Simulation summary

## ScSb3Se4Te2 (space group Pm, #6)
rVV10 results
cell volume per atom: 29 A^3/atom

## UFe2B6 (space group Immm)
r2SCAN results
magnetization M: 0.0 μ_B/atom

## Zn4Hg3Te7 (space group Cm, #8)
PBEsol results
compression modulus: 46 GPa

## Rh2UGe2 (space group Cmme, #67), substitutional Sn impurity at the Ge site (5-fold site), 1 in 12
PET-OMat-S (machine-learned potential) results
remark: not the ground state
substitution energy: 0.9 eV

## Cu2Nd2Ba4O9 (space group P-4n2, #118)
r²SCAN+U results
formation energy from the elements: -2.7 eV per atom

## TiScGe (space group P-62m, #189)
r2SCAN results
magnetisation μ0M: 0.051 T
electron spin polarisation at εF: -12 %

## Tl2ZrTe3 (space group P21/m)
r²SCAN+rVV10 results
distance to the convex hull: 0.0 meV per atom
cohesive energy: 3.75 eV per atom
density ρ: 7.39 g/cm3
ΔEf with SOC: -0.671 eV per atom

## IrBa2O6 (110) surface (space group Fm-3m, #225), 5.7 Å film
v2-sregTM results
N(E) within ~0.2 eV of EF: 0.790 states/eV per atom

## Al2InPd3 (space group P4/mmm, #123)
r2SCAN results
shortest Pd–Al distance: 2.60 Å
shortest Pd–In distance: 2.89 Å

## ZnIrLaGe2 (space group I-4m2, #119)
r2SCAN results
interband ε2 at 3 eV: 11
interband ε2 at 5 eV: 11

## Hf2Se (space group P4/nmm)
r²SCAN+rVV10 results
shear modulus of elasticity: 55 GPa
Young's modulus E: 142 GPa

## Ir2LaGeSi (space group I4mm, #107)
PBEsol+SOC results
bulk resistivity at room temperature: 22 uOhm cm

## Al2Rb2Sb2O7 (space group P-3m1, #164), electrons in the conduction band
HSE06+SOC results
(S²σ/τ)_max at T = 300 K: 7.4 ×10¹⁰ W/(m K² s)
(S²σ/τ)_max at T = 600 K: 20 ×10¹⁰ W/(m K² s)
(S²σ/τ)_max at T = 900 K: 31 ×10¹⁰ W/(m K² s)

## PbThO4 (space group P21/c)
HSE06+D3 results
computed Eg^dir: 2.53 eV
computed fundamental gap including spin–orbit effects: 2.47 eV
density ρ: 10.03 g/cm3
formation energy with respect to competing phases: 49 meV per atom

## MoZnO4 (space group P2/c, #13)
r2SCAN results
3d-projected electron count per Zn site in the occupied bands: 9.9
centroid of the occupied Zn 3d PDOS (E_VBM = 0): -4.19 eV
4d-projected electron count per Mo site in the occupied bands: 3.3
centroid of the occupied Mo 4d PDOS (E_VBM = 0): -4.20 eV
2p-projected electron count per O site in the occupied bands: 4.9
centroid of the occupied O 2p PDOS (E_VBM = 0): -2.62 eV

## InPdBa (space group C2/m, #12)
r2SCAN results
N_5d(EF) of Ba in states/(eV·Ba atom): 0.43
N_4d(EF) of Pd in states/(eV·Pd atom): 0.19
N_5s(EF) of In in states/(eV·In atom): 0.056
N_5p(EF) of In in states/(eV·In atom): 0.83